Calculated properties

Crystal  Symmetry  System  Method  Remark  Result
trigonal ZrVS3Se  P3m1  in the ZrSnS3Se lattice  rVV10  -  density of states within about 0.2 eV of the Fermi level 0.653 states/eV per atom; spin polarisation near the Fermi level 88.30 %; largest spin moment on one atom 1.307 μB
NaAlF4(010) (Cmcm)/Sb2Te2Se(0001) (R-3m)  -  -  r2SCAN+rVV10  -  work of separation 0.213 J/m²; shortest distance across 3.25 Å; interface dipole -0.141 eV
monoclinic strontium peroxide (SrO2)  C2/c  S substitutional on O, in equilibrium with the host's decomposition products  r2SCAN with HSE06 band edges  further charges may be stable  formation energy with Fermi level at valence band top (charge +1) 5.74 eV; formation energy with Fermi level at valence band top (charge 0) 7.39 eV
monoclinic YCd4O(BO3)3  Cm  n-type carriers  r2SCAN+SOC  -  highest power factor over relaxation time (300 K) 2.6 ×10¹⁰ W/(m K² s); highest power factor over relaxation time (600 K) 7.3 ×10¹⁰ W/(m K² s); highest power factor over relaxation time (900 K) 13 ×10¹⁰ W/(m K² s)
Cu3Ni(OH)6Br2  R-3m  -  r2SCAN+U  -  volume 11 Å³ per atom
monoclinic Au3Sn6BiSb2  C2/m  uniaxial strain ε = +0.75% along [001]  r2SCAN  without LO-TO splitting  top optical phonon 123 cm⁻¹
cubic Y6In2N  Fm-3m  -  r2SCAN+rVV10  -  net moment 0.0 μB per atom
trigonal Bi2Ge2S5  P-3m1  -  r2SCAN+rVV10  -  energy of formation -0.3 eV per atom
monoclinic Hg2(AsO4)F  C2/c  vacant O site, 8f site at (0.14, 0.3, 0.36)  HSE06  further charges may be stable  transition level above valence band (+2/0) 1.52 eV; transition level below conduction band (+2/0) 0.69 eV
monoclinic Eu2Cd2As3  C2/m  -  r2SCAN+rVV10  -  calculated band gap 0.0 eV
hexagonal BaZn(BO3)F  P-6  vacant B site, at the chemical potential limit most favorable to the defect  r2SCAN with HSE06 band edges  further charges may be stable  formation energy with Fermi level in mid gap 4.63 eV
wurtzite beryllium sulfide  P63mc  at a pressure of 1.5 GPa  PBEsol  -  lowest optical phonon at the zone centre (negative if imaginary) 155.3 cm⁻¹; mean lattice thermal conductivity at 300 K 170.9 W/(m K); lattice thermal conductivity across the c axis at 300 K 176.8 W/(m K); lattice thermal conductivity along the c axis at 300 K 159.3 W/(m K); mean lattice thermal conductivity at 300 K with a single isotope of each element 189.1 W/(m K)
monoclinic C2H8AgClN2O4  P21/c  -  r2SCAN+rVV10  -  electrons per atom (filled shells, N 2p) 4.1; band centre from the valence band top (filled shells, N 2p) -5.83 eV; electrons per atom (filled shells, H 1s) 0.6; band centre from the valence band top (filled shells, H 1s) -6.28 eV; electrons per atom (filled shells, Cl 3p) 1.4; band centre from the valence band top (filled shells, Cl 3p) -8.86 eV
Fm-3m Cu(110) on R-3c LaAlO3(10-14), fit 2  -  -  r2SCAN+rVV10 with HSE06 band edges  this method failed a lab check: a barrier's change between two metals on one substrate  electron barrier 1.43 eV; hole barrier 3.81 eV
MnCr2Se4  C2/m  at 600 K  r2SCAN  -  median speed (heat carriers along the best direction) 1.7 km/s; median lifetime (heat carriers along the best direction) 3.7 ps
orthorhombic barium indate  -  -  MACE-MPA-0 (machine-learned potential)  -  energy of formation -2.2 eV per atom
monoclinic C4H6N6O5  P21  -  r2SCAN+SOC  -  valence spin splitting 0.00 meV; conduction spin splitting 0.00 meV
monoclinic O2IF  Cc  -  HSE06+D3  doubtful: two programs disagree under rev-vdW-DF2  lattice constant a 8.254 Å
orthorhombic zinc fluoride (ZnF2)  Pbcn  at T = 300 K  r2SCAN  -  lattice thermal conductivity within one 100 nm grain (a) 3.9 W/(m K); lattice thermal conductivity within one 100 nm grain (b) 3.9 W/(m K); lattice thermal conductivity within one 100 nm grain (c) 4.5 W/(m K)
orthorhombic MgSi2B12  Pnma  vacant B site, 4c (0.35, 0.25, 0.35)  HSE06  -  transition level above valence band (+1/0) 0.87 eV; transition level below conduction band (+1/0) 1.77 eV; transition level above valence band (0/-1) 1.53 eV; transition level below conduction band (0/-1) 1.11 eV; transition level above valence band (-1/-2) 2.02 eV; transition level below conduction band (-1/-2) 0.62 eV
Ca2P2S6  P21/c  (100) surface, ending in S over S and Ca, from the bulk band edges  r2SCAN  -  surface ionization energy 6.3 eV
monoclinic AmMoO4  C2/c  -  r2SCAN+U  -  elastic constant (C44) 59.9 GPa; elastic constant (C55) 66.5 GPa; elastic constant (C66) 55.0 GPa; elastic constant (C15) 6.5 GPa; elastic constant (C25) -0.2 GPa; elastic constant (C35) -15.7 GPa
Li3Cu4F12  Im-3  -  r2SCAN  -  absorption of a small sphere in water (400 to 700 nm) 5.5 μm²/μm³; absorption of a small sphere in water (700 to 1350 nm) 28 μm²/μm³
hexagonal Pd3Ir  P63/mmc  in the Pd3Co lattice  r2SCAN-L  -  density of states within about 0.2 eV of the Fermi level 1.745 states/eV per atom
hexagonal barium oxide (BaO)  P63/mmc  valence-band holes  HSE06+SOC  -  highest power factor over relaxation time (300 K) 21 ×10¹⁰ W/(m K² s); highest power factor over relaxation time (600 K) 56 ×10¹⁰ W/(m K² s); highest power factor over relaxation time (900 K) 81 ×10¹⁰ W/(m K² s)
Sn4GeTe4Se  R3m  119Sn Mössbauer spectrum  r2SCAN+rVV10  -  mean isomer shift against CaSnO3 or SnO2 3.44 mm/s
rhombohedral ZnB9N  R-3m  -  r2SCAN  -  energy above hull 1 meV/atom; cohesive energy 5.88 eV/atom; density 3.42 g/cm³
orthorhombic Ba3CaSi2  Ibam  K substitutional on Ba, on the 4a site, fractional coordinates 0, 0, 0.25  HSE06  -  transition level above valence band (0/-1) 0.00 eV; transition level below conduction band (0/-1) 0.34 eV
orthorhombic TiNb4B6  Cmmm  -  r2SCAN  -  mean Bader basin volume (Ti) 8.5 Å³; mean Bader basin volume (Nb) 13.0 Å³; mean Bader basin volume (B) 9.5 Å³
cubic HfCoPdZn  F-43m  -  r2SCAN  -  states at Fermi level with spin-orbit coupling 0.34 per eV per atom
orthorhombic MgUB2O7  Pbcm  -  r2SCAN  -  rms displacement at 298 K (Mg, a) 0.070 Å; rms displacement at 298 K (Mg, b) 0.073 Å; rms displacement at 298 K (Mg, c) 0.097 Å; rms displacement at 298 K (U, a) 0.063 Å; rms displacement at 298 K (U, b) 0.072 Å; rms displacement at 298 K (U, c) 0.079 Å
monoclinic BaCa2Al2O6  P21/c  nonmagnetic calculation  r2SCAN  -  volume 14 Å³ per atom